When Fe3CoNi8 (Cmmm, #65) is calculated with PBEsol, the unit-cell parameter a is 4.913 Å, the b lattice parameter is 14.73 Å, the cell parameter along the c axis is 3.512 Å, the crystal density is 9.096 g/cm^3, the mean distance to the closest neighbouring atom is 2.451 Å and the minimum first-shell coordination distance d_min of Fe is 2.439 Å. We ran HSE06 on the Sr2AlGeAs(100) surface (P21/m, #11) (thickness t = 14.6 Å) and found that its mean distance to the closest neighbouring atom is 2.679 Å, its separation of the film's two opposite outermost atomic planes is 12.62 Å and its min. internuclear distance is 2.362 Å. When Mg2Sc2MoWO8 (C2/m, #12) (uniaxial strain ∥ [010]: -0.75%) is calculated with PBEsol (remark: not the ground state), the wavenumber of the lowest-lying optical phonon at the Brillouin zone centre (negative if imaginary) is -366.5 cm-1. When the TaFePt2(100) surface (I4/mmm, #139) (thickness t = 3.8 Å) is calculated with MACE-MPA-0 (machine-learned potential), the surface energy per unit area is 2.26 J m-2. We ran r2SCAN+U shifted to the HSE06 gap on CsFeScF6 (C2, #5) and found that its refractive index in the long-wavelength limit is 1.45, its ε_inf is 2.10, its n(589 nm) is 1.46, its Δn (long-wavelength limit) is 0.012, its birefringence at a wavelength of 589 nm is 0.012 and its Abbe number (ν_d) is 68. When a neutral vacancy on the niobium sublattice in TaNbO5 (Cc, #9) (supercell size: 28 atoms) is calculated with LDA, the net spin magnetization integrated over the cell is 3 Bohr magnetons and the highest spin moment of any atom is 1.009 Bohr magnetons. We ran r2SCAN+rVV10 on Y3BiP2 (P-3m1, #164) and found that its bare plasma frequency ω_pl is 2.79 eV, its rms electron group velocity at E_F is 5.42 ×10⁵ m/s, its λ × ρ_0 is 35.8 ×10⁻¹⁶ Ω m², its lowest free-carrier plasma energy is 1.69 eV, its maximum Drude plasma frequency is 3.21 eV and its resistivity–mean free path product along the best axis is 27.6 ×10⁻¹⁶ Ω m². We ran MS0 on Si2C3 (C2/m, #12) and found that its lowest photon energy hν with α ≥ 10 μm⁻¹ is 3.108 eV, its 589 nm reflectivity is 26.41 %, its n(589 nm) is 3.114, its 589 nm extinction coefficient is 0.000, its n(193 nm) is 3.249 and its 193 nm extinction coefficient is 1.778. When the (021) surface of CoPd (Cmcm) (ending in Co over Pd) is calculated with r2SCAN, the work function Φ is 4.38 eV. When Ni6AuZnN2 (Fm-3m, #225) is calculated with r2SCAN + SOC, the spin magnetization μ₀M is 0.07 T. When an interstitial hydrogen atom in Mg2ZnO3 (Cmc21, #36) is calculated with r2SCAN with HSE06 band edges, the transition level ε(-1/+1) measured from the VBM is 3.80 eV and the transition level ε(-1/+1) measured down from the CBM is 0.50 eV. We ran r2SCAN on YScO2(O2) (Cm, #8) and found that its ε_inf is 4.19, its ionic dielectric constant ε_ion is 8.66, its refractive index is 2.05, its birefringence magnitude is 0.171, its normal-incidence reflectance below the band gap is 0.118 and its clamped-ion polarisability is 8.66 Å³ per formula unit. When Ca2MgGe2 (P4/mbm, #127) is calculated with r2SCAN, the σ_abs/V for a small spherical nanoparticle in water at λ = 400–700 nm is 13 μm²/μm³ and the σ_abs/V for a small spherical nanoparticle in water at λ = 700–1350 nm is 7.4 μm²/μm³. We ran PBEsol on BaCa2GaO4F (I4/mcm, #140) (biaxially strained by -2% in the (001) plane) and found that its volume per atom is 13.1 Å3/atom. We ran HSE06 on CsKRhF6 (P312, #149) and found that its computed energy band gap is 2.37 eV. We ran r2SCAN on Ti4GaAl5 (P4/m, #83) and found that its magnitude of e²qQ/h at the Ga site is 27.4 MHz and its highest Ga NQR frequency is 13.7 MHz. We ran r2SCAN on Sr2MgPt4Sb3 (P-4m2, #115) and found that its computed energy band gap is 0.00 eV. We ran r2SCAN on LaRh6Sb4 (P-6m2) and found that its imaginary part of the interband dielectric function at 3 eV is 13 and its imaginary part of the interband dielectric function at 5 eV is 8.7. We ran HSEsol on Sr4O3F2 (C2/m) and found that its computed energy band gap is 4.71 eV. When LiPa2PuS4 (P2/m, #10) is calculated with r2SCAN, the Pa 6d partial density of states at the Fermi level per eV per Pa atom is 0.23, the Pa 5f partial density of states at the Fermi level per eV per Pa atom is 0.42, the Pu 6d partial density of states at the Fermi level per eV per Pu atom is 0.30, the Pu 5f partial density of states at the Fermi level per eV per Pu atom is 1.99 and the S 3p partial density of states at the Fermi level per eV per S atom is 0.040. When a two-dimensional structure of CdI2 (P-3m1, #164) (N = 2 layers) is calculated with HSE06+D3, the cleaving energy is 0.14 J m-2. When Mg on Zn's site in Mg2ZnS3 (Cc) (in the growth that favours it most) is calculated with r2SCAN with HSE06 band edges, the ΔH_f (E_F = E_VBM + E_g/2) is 0.01 eV. We ran r2SCAN on Sc3Ge2S (Immm, #71) and found that its elastic constant C44 is 27.4 GPa, its elastic constant C55 is 81.9 GPa and its elastic constant C66 is 24.9 GPa. We ran r2SCAN on a random mixed crystal of Lu0.25Gd1.75O3 (Ia-3, #206) and found that its enthalpy of formation is -3.73 eV atom⁻¹.